Simulation summary

With r2SCAN, we obtain for Cu2ZnAl [P4/mmm, tetragonal] an E_form of -0.18 eV per atom.
With r2SCAN+rVV10, we obtain for Rb2AcUTe4 [P2/m, monoclinic] an E_form of -1.50 eV per atom.
Calculations on La2C2P4ClF [Pm, monoclinic] with PET-MAD-S 1.6 (machine-learned potential) (remark: doubtful: it relaxed to a cell whose proportions differ from the given one's by over 8%) yield an E_form of -0.96 eV per atom.
Calculations on Pt4GaSn [P4/mmm, tetragonal] with r2SCAN yield an E_form of -0.46 eV per atom.